Calculations on tetragonal MgAl₂SiP₄ (I4̄2m) (temperature: 800) with r2SCAN+rVV10 yield a LTC in the direction of easiest heat flow at 800 K from the phonon Boltzmann equation at the r2SCAN level of 13.35 W m⁻¹ K⁻¹, an average LTC at 800 K excluding isotope scattering, from r2SCAN Boltzmann transport calculations of 13.35 W m⁻¹ K⁻¹, a 4ph scattering rate Γ_4ph normalised by the total rate for heat-carrying modes at 800 K (BTE with r2SCAN force constants) of 17.5 %, a MFP below which phonons contribute 50% of κ_lat at 800 K (r²SCAN, BTE) of 65.8 nm, a κ_ph,a (800 K, r2SCAN BTE) of 13.35 W m⁻¹ K⁻¹ and a b-axis κ_l at T = 800 K obtained by solving the BTE with the r²SCAN functional of 13.35 W m⁻¹ K⁻¹.